DFT results

We ran PBEsol on tetragonal CdZnSnSe₄ (I4̄) and found that its volume of the unit cell (Z = 2) is 369.3 Å³ and its volume per atom is 26.38 Å³.
We ran MACE-MPA-0 (machine-learned potential) on monoclinic KO₃Cl and found that its unit cell volume (Z = 2) is 191.4 Å³.
We ran PET-OMat-S (machine-learned potential) on hexagonal YPt₂Al (P6₃/mmc) and found that its conventional cell volume is 151.5 Å³ and its number of formula units Z is 2.
We ran r2SCAN+rVV10 on Ag2CuSn (P4/mmm) and found that its volume of the unit cell is 68.07 Å³ and its number of formula units Z is 1.